{"compound": "Tl2Cu6SeS3", "space_group": "Cm", "method": "r2SCAN", "density [g/cm³]": 7.229, "mean distance to the nearest neighbour [Å]": 2.439, "lattice constant a [Å]": 14.43, "lattice constant b [Å]": 3.840, "lattice constant c [Å]": 8.559, "β of the conventional cell [°]": 110.8}
{"compound": "Zn2NiSeO6", "space_group": "C2/c", "method": "HSE06", "calculated least direct gap [eV]": 2.74}
{"compound": "Sc₂HfNbO", "space_group": "P4/mmm, no. 123", "method": "PBEsol", "lowest optical phonon at the zone centre (negative if imaginary) [cm⁻¹]": 125.5}
{"compound": "GdNbO₄", "space_group": "C2/c, no. 15", "method": "PBEsol", "strongest infrared line [cm-1]": 558, "strongest infrared line's intensity [km/mol]": 1641, "total infrared intensity [km/mol]": 6933, "highest polar longitudinal frequency [cm-1]": 818}
{"compound": "LiV₆O₁₃", "space_group": "C2/m, no. 12", "method": "r²SCAN+U", "reflectance (450 nm) [%]": 17, "reflectance (550 nm) [%]": 18, "reflectance (633 nm) [%]": 20, "reflectance (650 nm) [%]": 21}
{"compound": "SrZn₂(AsO₄)₂", "space_group": "P2₁/c, no. 14", "system": "Zn antisite on the Sr site", "method": "r²SCAN with HSE06 band edges", "emission width at 300 K (electron capture at charge +1) [eV]": 0.71}
{"compound": "ZB GaAs", "system": "N–S complex (N_As–S_As)", "method": "HSE06", "remark": "the host may rearrange around N_As–S_As(-1); shallow levels aren't counted", "lowest stable charge [e]": -1}
{"compound": "AgCuHgSiS4", "space_group": "I-4", "method": "AFQMC on cohesion (against r²SCAN)", "correction by AFQMC to the cohesive energy [eV per atom]": 0.03}
{"compound": "Pd₅Au₇", "space_group": "Imm2, no. 44", "method": "r2SCAN", "net magnetic moment [μB per atom]": 0.00}
{"compound": "C₆H₈Li₂O₁₀S₂", "space_group": "P1̄, no. 2", "method": "r2SCAN", "r2SCAN gap without the coupling [eV]": 4.24}
{"compound": "Hg₂ZnS₃", "space_group": "P3m1, no. 156", "method": "HSE06 with spin–orbit coupling", "undoped Seebeck coefficient (a, 600 K) [μV/K]": -516, "undoped Seebeck coefficient (a, 900 K) [μV/K]": -337, "undoped Seebeck coefficient (c, 600 K) [μV/K]": -765, "undoped Seebeck coefficient (c, 900 K) [μV/K]": -525}
{"compound": "4H-AlN", "space_group": "P63mc", "system": "Si on N's site, site 2a at 0 0 0.31, in the growth that favours it most", "method": "r²SCAN with HSE06 band edges", "remark": "further charges may be stable", "formation energy with Fermi level in mid gap [eV]": 5.90}
{"compound": "HfTaN", "space_group": "P3m1, no. 156", "method": "PBEsol", "bulk modulus [GPa]": 244}
{"compound": "stannite Cu₂HgSiTe₄", "system": "Sm incorporated on the Hg sublattice", "method": "r²SCAN+rVV10 with HSE06 band edges", "remark": "4f levels left out", "transition level above valence band (+1/0) [eV]": 0.84, "transition level below conduction band (+1/0) [eV]": 0.01}
{"compound": "C₁₆H₂₀CaO₁₂P₂", "space_group": "P1̄, no. 2", "method": "r²SCAN+rVV10", "vibrational free energy (50 K) [meV/atom]": 198, "vibrational free energy (100 K) [meV/atom]": 197, "vibrational free energy (200 K) [meV/atom]": 191, "vibrational free energy (298 K) [meV/atom]": 182, "vibrational free energy (600 K) [meV/atom]": 135, "vibrational free energy (1000 K) [meV/atom]": 33}
{"compound": "CuZn(OH)3Cl", "space_group": "P21/m", "method": "HSE06", "calculated band gap [eV]": 4.04}
{"compound": "tetragonal LaOF", "space_group": "P4/nmm", "method": "r2SCAN", "highest polar longitudinal frequency [cm-1]": 544}
{"compound": "LaNb2Ge2", "space_group": "I4/mmm", "method": "r2SCAN", "volume [Å³ per atom]": 20.9}
{"compound": "CoNiPd", "space_group": "I4mm, no. 107", "method": "r2SCAN", "absorption of a small sphere in water (400 to 700 nm) [μm²/μm³]": 15, "absorption of a small sphere in water (700 to 1350 nm) [μm²/μm³]": 3.0}
{"compound": "monoclinic BiScO₃(010)/cubic BAs(110) junction", "method": "r²SCAN+rVV10", "work of separation [J/m²]": 1.57, "shortest distance across [Å]": 1.38}
{"compound": "NaZnP", "space_group": "P6₃/mmc, no. 194", "method": "HSE06", "calculated least direct gap [eV]": 1.96}
{"compound": "NbCu₂Al", "space_group": "Fm3̄m, no. 225", "method": "PBEsol", "formation energy [eV per atom]": -0.07}
{"compound": "Al₄GeO₈", "space_group": "C2/m, no. 12", "system": "temperature: 300", "method": "HSE06", "lattice thermal conductivity along c at 300 K by the Boltzmann equation in HSE06 [W/(m K)]": 19.75}
{"compound": "Ca₂(BO₃)Cl", "space_group": "P2₁/c, no. 14", "method": "r2SCAN", "gap slope with pressure [meV/GPa]": 76.8, "calculated gap slope with log volume [eV]": -5.16, "calculated least direct gap slope with log volume [eV]": -5.52, "hydrostatic bulk modulus [GPa]": 67.2}
{"compound": "Mg₂CdZn₂S₅", "space_group": "I4̄m2, no. 119", "method": "PBEsol", "elastic Debye temperature [K]": 308.0}
{"compound": "MgIn₂Se₄", "space_group": "I422, no. 97", "method": "r2SCAN", "lowest optical phonon at the zone centre (negative if imaginary) [cm⁻¹]": -157.0}
{"compound": "Sc₂SbSe", "space_group": "R3̄m, no. 166", "method": "PBEsol", "remark": "without LO-TO splitting", "highest zone-center phonon frequency [cm⁻¹]": 244}
{"compound": "Ba₂PtAu₆Bi", "space_group": "C2/m, no. 12", "method": "r2SCAN", "nearest neighbours (Pt–Au) [Å]": 2.71, "nearest neighbours (Au–Bi) [Å]": 2.90, "nearest neighbours (Ba–Au) [Å]": 3.34}
{"compound": "ZnInGa", "space_group": "F-43m", "method": "r2SCAN", "interband ε2 (3 eV)": 8.2, "interband ε2 (5 eV)": 2.4}
{"compound": "Ti₄InSiN₂", "space_group": "P6̄m2, no. 187", "method": "r2SCAN", "states at the Fermi level [per eV per atom]": 0.52}
{"compound": "Sc₄MnRu₅", "space_group": "P4/mmm, no. 123", "system": "99Ru Mössbauer spectrum", "method": "r2SCAN", "mean isomer shift against Ru metal [mm/s]": -0.12}
{"compound": "ZrTi2Sb", "space_group": "P42/mmc", "method": "r2SCAN", "spin polarisation of the current, negative for the minority spin [%]": 0.00, "lowest plasma frequency of any direction [eV]": 2.63, "highest plasma frequency of any direction [eV]": 3.89, "resistivity times mean free path [10⁻¹⁶ Ω m²]": 13.9, "resistivity times mean free path, along the best axis [10⁻¹⁶ Ω m²]": 10.3, "resistivity times mean free path, along the worst axis [10⁻¹⁶ Ω m²]": 16.8}